cesium arsenide (Cs3As) (P63cm) by rev-vdW-DF2 => volume of the conventional unit cell 1112 Å³, number of formula units Z 6, volume per atom 46.32 Å³
Ge2Si (I41/amd) by Tersoff (force field) => cell volume V 260.5 Å³, number of formula units Z 4
Zr4SeS (C2/m) by HSE06 => volume of the conventional unit cell 501.2 Å³, number of atoms in the cell 24
Fe3CuSb8 (P2/m) by r2SCAN => unit cell volume (12 atoms) 256.7 Å³, volume per atom 21.39 Å³